crystal & space group & system & theory & Drude plasma energy ħω_p [eV] \\
\hline
Ga$_{3}$Rh$_{4}$SrGe$_{3}$ & P$\bar{6}$m2, no. 187 & - & r2SCAN, from the optical spectrum & 4.18 \\
GaHfTa2N2 & P63/mmc & - & r2SCAN, from the optical spectrum & 4.31 \\
Lu3Ir2Ge3 & Cmcm & - & r2SCAN, from the optical spectrum & 3.20 \\
LiGeSb & F$\bar{4}$3m, no. 216 & wavelength: 250, thickness: 10 & r2SCAN, from the optical spectrum & 3.71 \\
Zr$_{3}$RbC$_{2}$O$_{2}$ & P6$_{3}$/mmc, no. 194 & wavelength: 633, thickness: 10 & PBEsol, from the optical spectrum & 3.67 \\
RhTe2 & Pa-3 & - & r2SCAN, from the optical spectrum & 4.01 \\
Zn$_{2}$Ni$_{2}$Ca & I4/mmm, no. 139 & wavelength: 633, thickness: 10 & PBEsol, from the optical spectrum & 4.70 \\
Rh$_{2}$LuLi & Fm$\bar{3}$m, no. 225 & wavelength: 633, thickness: 10 & PBEsol, from the optical spectrum & 4.40 \\
In$_{3}$Li$_{2}$ & P4/m, no. 83 & - & r2SCAN, from the optical spectrum & 6.87 \\
TaTe$_{3}$ & P2$_{1}$/m, no. 11 & wavelength: 633, thickness: 10 & r2SCAN, from the optical spectrum & 3.55 \\
LuRh3B & Pm-3m & - & r2SCAN+rVV10, from the optical spectrum & 3.65 \\
Ga$_{2}$Zn$_{2}$Ca & I4/mmm, no. 139 & wavelength: 633, thickness: 10 & PBEsol, from the optical spectrum & 6.37 \\
Pb5Zn8S8 & P3m1 & - & r2SCAN, from the optical spectrum & 3.15 \\
AuMg$_{2}$Sr & Cmcm, no. 63 & - & r2SCAN, from the optical spectrum & 4.31 \\
NaSr3Bi4I2 & I4/mmm & - & r2SCAN, from the optical spectrum & 5.57 \\
In$_{2}$Sc$_{3}$Se$_{4}$ & P$\bar{3}$m1, no. 164 & - & r2SCAN+rVV10, from the optical spectrum & 3.31 \\
Al$_{2}$MgGe$_{3}$ & I4$_{1}$/amd, no. 141 & - & r2SCAN, from the optical spectrum & 8.58 \\
GaSi2N2 & P-3m1 & wavelength: 633, thickness: 10 & PBEsol, from the optical spectrum & 5.40 \\
ZnPtSr & Pnma, no. 62 & - & r2SCAN+rVV10, from the optical spectrum & 4.23 \\
LiC$_{8}$ & R3m, no. 160 & - & r2SCAN+rVV10, from the optical spectrum & 5.20 \\
TlTi$_{2}$C MAX phase & - & wavelength: 633, thickness: 10 & r2SCAN, from the optical spectrum & 3.58 \\
Ag$_{8}$MgSb & P4/m, no. 83 & - & r2SCAN, from the optical spectrum & 5.83 \\
Cu$_{6}$TlS$_{4}$ & I4/mmm, no. 139 & - & r2SCAN, from the optical spectrum & 1.87 \\
ThBiN & P4/nmm, no. 129 & - & r2SCAN+rVV10, from the optical spectrum & 6.24 \\